KNp$_{3}$O$_{9}$ (P1) by r2SCAN+U => distance between the nearest neptunium and oxygen atoms 1.90 angstrom, distance between the nearest potassium and oxygen atoms 2.85 angstrom